Computed values

According to r2SCAN, Gd2YNi3Al3 (space group Amm2) has a DOS at the Fermi level of 0.63 per eV per atom.
At the PBEsol level, K2H2S (space group C2/c) shows a frequency of the lowest Γ-point optical mode (negative values denote imaginary frequencies) of -110.6 1/cm, a relative permittivity εr (electronic contribution, averaged over directions) of 3.370 and a polarization-averaged long-wavelength refractive index of 1.836.
According to r2SCAN, Sr2H2Po (space group I4/mmm) has a volume per atom of 23.6 Å³ per atom.
At the r2SCAN + spin-orbit coupling level, mobile holes (h⁺) in Ga3AlN4 (space group Cm) shows a peak relaxation-time-normalized power factor at room temperature of 15 ×10¹⁰ W/(m K² s), a peak relaxation-time-normalized power factor at 600 K of 42 ×10¹⁰ W/(m K² s) and a peak relaxation-time-normalized power factor at 900 K of 68 ×10¹⁰ W/(m K² s).
According to r2SCAN, Hf4Bi2SbP (space group P-3m1) has an interband imaginary permittivity ε″ at 0.5 eV of 58, an interband imaginary permittivity ε″ at 0.75 eV of 43, an interband imaginary permittivity ε″ at 1 eV of 32, an interband imaginary permittivity ε″ at 1.25 eV of 27, an interband imaginary permittivity ε″ at 1.5 eV of 24 and an interband imaginary permittivity ε″ at 2 eV of 15.
According to r2SCAN+rVV10, Ag2HgGeTe2Se2(001) surface (space group Fmm2) (terminated by a half layer of Ag over 2 Se and, on the other side, terminated by a half layer of Ag over 2 Te) has a mean surface excess energy per unit area of 0.36 J m⁻² and an average isotropic surface stress (positive = tensile) of 0.2 N/m.
According to r2SCAN, Nb6InSn (space group Amm2) has a C44 of 76.5 GPa, a C55 of 36.6 GPa and a C66 of 78.1 GPa.
According to r2SCAN, Ca2Pd4AuSn3 (space group P-4m2) has an unscreened free-carrier plasma energy ħω_p of 4.79 eV, a minimum Drude plasma frequency over polarization directions of 3.42 eV, a lowest bulk plasmon energy of 11.13 eV, a negative of the ratio of the real to the imaginary part of the permittivity at 633 nm of 1.2, an opaque-surface solar absorptance α_sol of 31 % and a VLT (10 nm film) of 45 %.